Computed values

r2SCAN+rVV10 gives SrAlSb in Pnma an ε2^inter(0.5 eV) of 9.4, an ε2^inter(0.75 eV) of 4.1, an ε2^inter(1 eV) of 3.3, an ε2^inter(1.25 eV) of 3.5, an ε2^inter(1.5 eV) of 5.6 and an ε2^inter(2 eV) of 19.
r2SCAN gives hexagonal Sc₆Sb₂P in P6̄2m an ε2^inter(3 eV) of 11 and an ε2^inter(5 eV) of 11.
r2SCAN predicts that CaPdAu2 in P4/mmm has an ε2^inter(3 eV) of 10 and an ε2^inter(5 eV) of 4.6.
r2SCAN predicts that orthorhombic SnLaGe in Cmcm has an ε2^inter(0.5 eV) of 35, an ε2^inter(0.75 eV) of 38, an ε2^inter(1 eV) of 25, an ε2^inter(1.25 eV) of 20, an ε2^inter(1.5 eV) of 20 and an ε2^inter(2 eV) of 14.
r2SCAN predicts that tetragonal Pd₄SrTe₂ in P4₂/mnm has an ε2^inter(0.5 eV) of 16, an ε2^inter(0.75 eV) of 20, an ε2^inter(1 eV) of 23, an ε2^inter(1.25 eV) of 21, an ε2^inter(1.5 eV) of 15 and an ε2^inter(2 eV) of 17.
r2SCAN gives tetragonal Ga₃Pt₄MgSr₂ in P4̄m2 an ε2^inter(0.5 eV) of 99, an ε2^inter(0.75 eV) of 58, an ε2^inter(1 eV) of 41, an ε2^inter(1.25 eV) of 31, an ε2^inter(1.5 eV) of 22 and an ε2^inter(2 eV) of 11.
r2SCAN gives orthorhombic GaCuLa in Pnma an ε2^inter(0.5 eV) of 78, an ε2^inter(0.75 eV) of 37, an ε2^inter(1 eV) of 29, an ε2^inter(1.25 eV) of 23, an ε2^inter(1.5 eV) of 23 and an ε2^inter(2 eV) of 21.
r2SCAN predicts that Pd6PtBi2 in C2/m has an ε2^inter(0.5 eV) of 100, an ε2^inter(0.75 eV) of 55, an ε2^inter(1 eV) of 43, an ε2^inter(1.25 eV) of 35, an ε2^inter(1.5 eV) of 30 and an ε2^inter(2 eV) of 21.
r2SCAN predicts that rhombohedral Fe₃MnTa₂ in R3̄m has an ε2^inter(0.5 eV) of 41, an ε2^inter(0.75 eV) of 37, an ε2^inter(1 eV) of 44, an ε2^inter(1.25 eV) of 40, an ε2^inter(1.5 eV) of 38 and an ε2^inter(2 eV) of 34.
r2SCAN predicts that rhombohedral Zn₄MgCa₂Ba in R3̄m has an ε2^inter(3 eV) of 6.1 and an ε2^inter(5 eV) of 3.0.
r2SCAN gives monoclinic In₃Ir₂Sr₄ in C2/m an ε2^inter(0.5 eV) of 45, an ε2^inter(0.75 eV) of 32, an ε2^inter(1 eV) of 33, an ε2^inter(1.25 eV) of 23, an ε2^inter(1.5 eV) of 16 and an ε2^inter(2 eV) of 13.
r2SCAN+rVV10 predicts that orthorhombic SnY₄Te₃ in Cmmm has an ε2^inter(3 eV) of 6.2 and an ε2^inter(5 eV) of 8.6.
r2SCAN predicts that tetragonal ZrSc₂Si₂ in P4/mbm has an ε2^inter(3 eV) of 11 and an ε2^inter(5 eV) of 9.1.
r2SCAN gives L21 SnHfRu₂ an ε2^inter(3 eV) of 20 and an ε2^inter(5 eV) of 21.
r2SCAN predicts that La3Pd2Ag3 in Cmcm has an ε2^inter(3 eV) of 9.9 and an ε2^inter(5 eV) of 6.1.
r2SCAN+rVV10 predicts that rhombohedral Sb₄As₃ in R3̄m has an ε2^inter(0.5 eV) of 58, an ε2^inter(0.75 eV) of 51, an ε2^inter(1 eV) of 49, an ε2^inter(1.25 eV) of 47, an ε2^inter(1.5 eV) of 42 and an ε2^inter(2 eV) of 37.
r2SCAN gives tetragonal Pt₈Mg₂As in P4/mmm an ε2^inter(3 eV) of 14 and an ε2^inter(5 eV) of 6.0.
r2SCAN gives La2MgPd4Sb3 in P-4m2 an ε2^inter(3 eV) of 10 and an ε2^inter(5 eV) of 7.9.
r2SCAN gives Dy2Mn3Cu9P7 in P-6 an ε2^inter(0.5 eV) of 15, an ε2^inter(0.75 eV) of 15, an ε2^inter(1 eV) of 19, an ε2^inter(1.25 eV) of 19, an ε2^inter(1.5 eV) of 21 and an ε2^inter(2 eV) of 22.
r2SCAN predicts that hexagonal InScY in P6₃/mmc has an ε2^inter(0.5 eV) of 20, an ε2^inter(0.75 eV) of 20, an ε2^inter(1 eV) of 26, an ε2^inter(1.25 eV) of 29, an ε2^inter(1.5 eV) of 25 and an ε2^inter(2 eV) of 15.
r2SCAN predicts that tetragonal PtCo₂Ti₃ in P4/mmm has an ε2^inter(3 eV) of 23 and an ε2^inter(5 eV) of 11.
r2SCAN gives hexagonal IrMgY in P6̄2m an ε2^inter(0.5 eV) of 34, an ε2^inter(0.75 eV) of 42, an ε2^inter(1 eV) of 37, an ε2^inter(1.25 eV) of 39, an ε2^inter(1.5 eV) of 32 and an ε2^inter(2 eV) of 23.
r2SCAN gives monoclinic Au₅Cu₂La₅ in C2/m an ε2^inter(3 eV) of 6.8 and an ε2^inter(5 eV) of 7.2.
r2SCAN predicts that tetragonal Au₂Mn in I4/mmm has an ε2^inter(3 eV) of 7.7 and an ε2^inter(5 eV) of 9.4.